DFT results

monoclinic Cu2CdSiTeSe3 (Cm, monoclinic) was studied in DFT (r2SCAN), where its ion-clamped dielectric constant equals 9.11, its ionic part of the relative permittivity equals 2.60, its index of refraction equals 3.02, its linear birefringence equals 0.090, its normal-incidence reflectance below the band gap equals 0.252 and its α_e equals 33.1 Å³ per formula unit.
Within DFT (r2SCAN), trigonal La2Bi4O9 (P-3c1, trigonal) (remark: has imaginary modes) is found to have an ion-clamped dielectric constant of 5.50, an index of refraction of 2.34, a linear birefringence of 0.044, a normal-incidence reflectance below the band gap of 0.162, an α_e of 36.0 Å³ per formula unit and a highest LO frequency of the IR-active modes of 585 cm^-1.
orthorhombic SrDy2O4 (Pnma, orthorhombic) was studied in DFT (r2SCAN), where its ion-clamped dielectric constant equals 3.90, its ionic part of the relative permittivity equals 15.1, its index of refraction equals 1.98, its linear birefringence equals 0.051, its normal-incidence reflectance below the band gap equals 0.108 and its α_e equals 12.0 Å³ per formula unit.
AsTeS2 (P1) was studied in DFT (r2SCAN), where its ion-clamped dielectric constant equals 6.13.